| Compound | Space group | Method | Result |
|---|---|---|---|
| rhombohedral CrZnO<sub>2</sub> | R-3m, rhombohedral | DFT-PBEsol | conventional cell volume (hexagonal axes) 134.8 Å³; number of atoms in the cell 12; volume per atom 11.23 Å³ |
| triclinic Rb<sub>5</sub>PuO<sub>4</sub> | P-1, triclinic | r2SCAN+rVV10 | conventional cell volume (10 atoms) 286.6 Å³ |
| tetragonal Ga<sub>3</sub>As<sub>2</sub>Sb | I-4m2, tetragonal | DFT-PBEsol | conventional cell volume 294.9 Å³; number of formula units Z 2 |
| tetragonal Fe<sub>2</sub>CoNi<sub>9</sub> | P4/mmm, tetragonal | DFT-r2SCAN | conventional cell volume (12 atoms) 129.4 Å³ |
| rhombohedral TiO<sub>2</sub> | R3m, rhombohedral | HSE06+D3(BJ) | conventional cell volume (hexagonal axes) 97.27 Å³; number of formula units Z 3 |
| argutite (GeO<sub>2</sub>) | - | r2SCAN+D3(BJ) | conventional cell volume 56.14 Å³; number of formula units Z 2 |
| monoclinic Cs<sub>2</sub>SnZn<sub>2</sub>Te<sub>4</sub> | C2/m, monoclinic | DFT-PBEsol | conventional cell volume (Z = 2) 623.3 Å³; volume per atom 34.63 Å³ |
| Sc4IrCuAuIn | P2/m | DFT-HSE06 | conventional cell volume (Z = 2) 303.6 Å³ |
| FeCu4Se2S2 | Fmm2 | DFT-PBEsol | conventional cell volume 626.9 Å³; number of formula units Z 4; volume per atom 17.41 Å³ |
| rhombohedral Ir<sub>2</sub>Pt<sub>3</sub> | R-3m, rhombohedral | PET-OMat-S (machine-learned potential) | conventional cell volume (hexagonal axes) 227.4 Å³; number of atoms in the cell 15 |
| Sr2Pd3CuGe4 | P-4m2 | DFT-r2SCAN | conventional cell volume 195.6 Å³; number of atoms in the cell 10; volume per atom 19.56 Å³ |
| orthorhombic Zn<sub>2</sub>SeS | Pmc2<sub>1</sub>, orthorhombic | DFT-PBEsol | conventional cell volume 166.3 Å³; number of formula units Z 2 |